First-principles data

Crystal	Symmetry	Case	expt.	Functional	Remark	Static dielectric constant
C46H44N6S2	P-1	-	-	r2SCAN+D3(BJ)	doubtful	5.9
BiHfTaO6	#163	-	-	DFT (r2SCAN)	-	102.0
LiAlPb2O6	#146	-	-	DFT (PBEsol)	doubtful	16.2
low-temperature NaTiSi2O6 pyroxene	-	-	-	r2SCAN+U and HSE06	-	8.1
ordered CaS0.5Se0.5	#123	-	-	DFT (PBEsol)	-	12.4
orthorhombic ZnSb	Pbca	-	-	DFT (r2SCAN)	-	26.9
Na3AuO2	#136	-	-	DFT (r2SCAN)	-	7.1
LaSb5O12	#166	-	-	DFT (r2SCAN)	-	12.1
LaLu3N2Se2F2	Cm	-1% biaxial strain in the (010) plane	-	DFT (r2SCAN)	-	14.5
elpasolite Cs2NaErF6	-	-	-	DFT (r2SCAN)	-	7.4
La2SnSe4	#12	-	-	r2SCAN and r2SCAN+rVV10	-	60.0
hexagonal perovskite Ba3MgSb2O9	-	-	static permittivity 21.5 (ceramic, at 5.1 GHz)	DFT (r2SCAN)	-	17.2
diamond-cubic germanium	-	-	static permittivity 16 (diamond, 300 K)	hybrid DFT (HSE06)	-	15.8
TeO2 (tellurium(IV) oxide)	#5	-	TeO2 (P41212): static permittivity 23.44 (single crystal)	DFT (r2SCAN)	-	17.4
ordered Bi2Te1.5S1.5	#160	-	-	r2SCAN and r2SCAN+rVV10	-	65.6
Zn4As2IBr	I-4	-0.8% biaxial strain in the (100) plane	-	DFT (r2SCAN)	-	15.2
wurtzite magnesium telluride	#186	-2% [11-20] uniaxial strain	unstrained MgTe (β, wurtzite, P63mc): static permittivity 6.1	DFT (PBEsol)	-	7.9
ordered Sc0.5Ga0.25Al0.25N	#82	-1.5% [110] uniaxial strain	-	DFT (r2SCAN)	-	11.0
AgNiCoF6	C2/c	-	-	r2SCAN+U and HSE06	-	6.6
TiS2 (titanium disulphide)	#166	-	TiS2 (P-3m1): static permittivity 80.1 (in the basal plane, lattice plus electronic part, without free carriers, infrared reflectivity)	r2SCAN and r2SCAN+rVV10	-	86.0
PtS2	R-3m	-	-	r2SCAN and r2SCAN+rVV10	-	12.1
TlKHgTe	#216	-	-	DFT (PBEsol)	doubtful	22.6
SrCaFeH6	#216	-	-	DFT (PBEsol)	doubtful	11.8
RbScF2Br2	#123	-	-	DFT (PBEsol)	-	7.9